Calculated properties

We ran MS-B86bl on CaPt4Ag in F-43m and found that its conventional cell volume (Z = 4) is 423.4 Å³ and its volume per atom is 17.64 Å³. When α-HGaO2 is calculated with DFT (r2SCAN), the conventional cell volume is 131.2 Å³ and the number of atoms in the cell is 16.